Simulation summary

- Hf2S (P63/mmc), at 300 K: r²SCAN cubic anharmonic force as a percentage of the harmonic force at classical thermal displacements 15, 4ph percentage of the scattering rate of heat-carrying modes 10, percent of lattice heat conduction due to interband phonon tunneling 0.00